mBEEF predicts that NbCo₄Ga₃ (I4/mmm) (remark: another spin order may be lower) has a total spin moment per formula unit of 2.74 μB. r2SCAN+rVV10 gives Rb₉Cr₂P₄H₅ (C2/m) a net magnetic moment of 0.00 μB per formula unit.